{"compound": "cubic La4MgIr intermetallic", "space_group": "F-43m", "system": "(100) slab, top layer 2 Mg, then La", "method": "r2SCAN meta-GGA", "work function Φ [eV]": 3.11}
{"compound": "hexagonal La2Cu2GeSn", "space_group": "P-6m2", "method": "PET-OMat-S (machine-learned potential)", "elastic constant C44 [GPa]": 39.23, "ν (Hill average)": 0.283, "aggregate compressional wave velocity V_P [km/s]": 4.087, "polycrystalline shear wave velocity [km/s]": 2.248, "elastic Debye temperature θ_D [K]": 259.9}
{"compound": "Rb2Ni(SO4)2·6H2O Tutton salt", "method": "r2SCAN+U", "ω_max [1/cm]": 3514, "highest LO phonon frequency at Γ [1/cm]": 3514, "average phonon frequency [1/cm]": 925, "θ_D (from mean phonon frequency) [K]": 1774, "largest phonon band gap [1/cm]": 1627, "vibrational energy at 0 K [meV/atom]": 172.0}
{"compound": "orthorhombic GaSeI", "space_group": "Pca2_1", "method": "r2SCAN+rVV10", "nearest-neighbour bond length d(Ga–Se) [Å]": 2.43, "nearest-neighbour bond length d(Ga–I) [Å]": 2.50}
{"compound": "ScP5", "space_group": "P21/m", "system": "at 300 K", "method": "r2SCAN meta-GGA", "lattice thermal conductivity κ_L of an individual 100 nm crystallite along the a axis [W/m·K]": 5.0, "intragranular κ_lat along the b axis (grain size 100 nm) [W/m·K]": 7.5, "grain-interior phonon thermal conductivity parallel to c at 100 nm grain size [W/m·K]": 7.3}
{"compound": "orthorhombic ZrPt5Al intermetallic", "space_group": "Cmmm", "method": "r2SCAN meta-GGA", "enthalpy of formation [eV atom⁻¹]": -0.98}
{"compound": "orthorhombic Cr2Mn intermetallic", "space_group": "Cmcm", "system": "-1.6% equibiaxial strain in (010)", "method": "r2SCAN meta-GGA", "lattice parameter a [Å]": 2.763, "unit-cell parameter b [Å]": 12.04, "c lattice constant [Å]": 3.912, "ρ_calc [g/cm^3]": 8.113, "average nearest-neighbor distance ⟨d_NN⟩ [Å]": 2.395, "shortest Mn–X distance (X in the first shell) [Å]": 2.395}
{"compound": "tetragonal NiCu2Au intermetallic", "space_group": "I-4m2", "method": "r2SCAN meta-GGA", "maximum ρλ over the transport axes [×10⁻¹⁶ Ω m²]": 9.27}
{"compound": "monoclinic GaTeSe2", "space_group": "Pm", "method": "HSE06 hybrid DFT", "calculated energy band gap [eV]": 1.30}
{"compound": "orthorhombic scandium hafnium germanide (Sc2Hf3Ge4)", "space_group": "Pnma", "system": "(100) slab", "method": "r2SCAN meta-GGA", "work function Φ [eV]": 3.66}
{"compound": "Na3Pb2US6", "space_group": "C2/m", "method": "r2SCAN meta-GGA", "calculated energy band gap [eV]": 1.58}
{"compound": "glassy Si0.7Y0.24Al0.06O0.74N0.74", "method": "r2SCAN+rVV10", "remark": "a learned potential made the glass", "optical relative permittivity ε_opt": 3.61, "static dielectric constant κ": 10.2}